First-principles data

Re1 Si4 W1 (P4/mmm) by a learned potential, on a structure that the potential relaxed and DFT didn't -> volume after relaxation with a machine-learning interatomic potential instead of DFT 13.21 A^3/atom, MLIP formation energy (MLIP-relaxed structure, no DFT relaxation) -0.232 eV per atom, ML-potential decomposition energy (negative if stable, structure relaxed by the potential and not by DFT) 92 meV atom⁻¹
Be1 Cl5 Rb1 Sr1 (C2/c) by r²SCAN+rVV10 -> energy offset between the first and second valence bands 0.00 eV
Mg<sub>3</sub>TeO<sub>6</sub> (magnesium orthotellurate) (R-3) by r2SCAN meta-GGA -> electronic contribution to the dielectric constant from r2SCAN 3.12
Hf4TiSSe9 (Cm) by r²SCAN+D3(BJ) -> harmonic average of the effective mass of holes over crystal directions 0.257 m0
C<sub>13</sub>H<sub>9</sub>CoN<sub>5</sub>O<sub>5</sub> (C2/c) by r²SCAN+rVV10 -> spin splitting between the valence band edges 0.18 eV, E<sub>CBM</sub>(opposite spin) − E<sub>CBM</sub> 0.52 eV
C<sub>2</sub>H<sub>4</sub>N<sub>6</sub>O<sub>4</sub> (P-1) by r²SCAN+rVV10 -> electron band mass 9.90 m0
Fe(SO<sub>4</sub>)F (iron fluorosulfate) (C2/c), (10-1) slab, terminated by O over FeSO<sub>2</sub>F, from the bulk band edges by HSE06 hybrid DFT -> E<sub>vac</sub> − E<sub>CBM</sub> 6.0 eV
Ga2 Ti5 V1 (P-4m2) by r2SCAN meta-GGA -> G 65.2 GPa, Young's modulus of elasticity 166 GPa, Poisson coefficient 0.27, crystallographic density D<sub>x</sub> 5.61 g/cc, bulk modulus −V(∂P/∂V) 120 GPa, universal anisotropy index (5G_V/G<sub>R</sub> + K<sub>V</sub>/K<sub>R</sub> − 6) 0.05
Zr4Al5B3 (P-6m2) by HSE06 hybrid DFT (remark: doubtful: the cell and its end members may not have kept one structure) -> ΔH<sub>mix</sub> relative to ZrB<sub>2</sub> (P6/mmm) and ZrAl<sub>2</sub> (P6/mmm) 283.8 meV atom⁻¹
Rb2TaSeCl5 (I4mm) by r²SCAN+rVV10 shifted to the HSE06 gap -> n(0) 1.97, high-frequency relative permittivity 3.89, n(589 nm) 2.08, static electronic birefringence 0.247, double refraction for 589 nm light 0.354, Abbe number V<sub>d</sub> 11
Au4 Ge4 Zr3 (Pm) by r2SCAN meta-GGA -> partial DOS of Zr 4d states at E<sub>F</sub> per eV and Zr atom 0.41, partial DOS of Au 5d states at E<sub>F</sub> per eV and Au atom 0.052, partial DOS of Ge 4s states at E<sub>F</sub> per eV and Ge atom 0.008, partial DOS of Ge 4p states at E<sub>F</sub> per eV and Ge atom 0.097
Ag4 Sc1 (I4/m), neutral Ag vacancy defect, silver-rich environment by r2SCAN meta-GGA -> formation energy before relaxation 1.30 eV, change in net magnetic moment 0.0 μB
hexagonal BN(0001)/SiGe(110) interface, lattice match 2 by r²SCAN+rVV10 with HSE06 band edges -> valence band step from the substrate to the film -2.24 eV, conduction band step from the substrate to the film 2.26 eV
Fe1 Ga1 Mg1 O4 (P4<sub>1</sub>22), double counting: following, bands: pbesol, kelvin: 600, wavelength: 633 by PBEsol+DMFT at 600 K with no U on the anions, paramagnetic, at long wavelengths -> DMFT refractive index n in the long-wavelength limit 1.938
B1 Ge3 V5 (P6<sub>3</sub>/mcm) by r2SCAN meta-GGA -> B<sub>0</sub> 137 GPa
NdS<sub>2</sub> (neodymium disulfide) (P2<sub>1</sub>/c) by r²SCAN with independent particles and HSE06's gap, at long wavelengths -> Δn(ω→0) in the IPA 0.362, long-wavelength refractive index (IPA) 2.82
Cu3Au-type NaPb<sub>3</sub> by r2SCAN meta-GGA -> mean Bader atomic volume of sodium 10.1 Å³, mean Bader atomic volume of lead 35.7 Å³
Li4Sr3Si2N6 (C2/m), holes by HSE06 + spin-orbit coupling -> thermoelectric power (TEP) at room temperature with doping of 1e+18 per cubic centimetre 579 uV/K, thermoelectric power (TEP) at room temperature with doping of 1e+19 per cubic centimetre 381 uV/K, thermoelectric power (TEP) at room temperature with doping of 1e+20 per cubic centimetre 188 uV/K, thermoelectric power (TEP) at room temperature with doping of 1e+21 per cubic centimetre 45 uV/K
Ga3 S3 Se1 Te2 Tl3 (P31m) by r²SCAN+D3(BJ) -> frequency of the lowest Γ-point optical mode (negative values denote imaginary frequencies) 40.16 cm^-1
Zr2Pt2InSb (I-42d), electrons by HSE06 + spin-orbit coupling -> (S²σ/τ)_max at room temperature 13 ×10¹⁰ W/(m K² s), (S²σ/τ)_max at T = 600 K 30 ×10¹⁰ W/(m K² s), (S²σ/τ)_max at T = 900 K 49 ×10¹⁰ W/(m K² s)
Cd1 Mg2 Se3 (Cc) by r²SCAN+rVV10 -> E<sub>f</sub> -1.2 eV per atom
Li<sub>2</sub>HfCl<sub>6</sub> (lithium hafnium chloride) (R-3), freestanding sheet, number of layers: 1 by r²SCAN+D3(BJ) -> cleaving energy 0.2 J/m2
Ga8 Mg1 (I4/mmm) by r2SCAN meta-GGA -> volume-normalised absorption cross-section of a small spherical particle in water over 400–700 nm 2.3 μm²/μm³, volume-normalised absorption cross-section of a small spherical particle in water over 700–1350 nm 0.69 μm²/μm³
4H-type SiC(11−20) with an In(101) overlayer by r²SCAN+rVV10 -> metal–substrate distance 2.36 Å